{"formula": "ZnPtPdCa2", "sg": "#44", "xc": "r2SCAN", "E_hull [meV atom⁻¹]": 0.0, "E_coh [eV per atom]": 3.92, "density of states at the Fermi level [per eV per atom]": 0.40, "bare Sommerfeld coefficient [mJ/(mol K²)]": 4.70, "calculated density [g/cm³]": 7.07, "formation energy with SOC [eV per atom]": -0.816}
{"formula": "InY3C3", "sg": "#51", "xc": "r2SCAN", "E_hull [meV atom⁻¹]": 21, "E_coh [eV per atom]": 5.89, "density of states at the Fermi level [per eV per atom]": 0.28, "bare Sommerfeld coefficient [mJ/(mol K²)]": 4.69, "calculated density [g/cm³]": 5.29}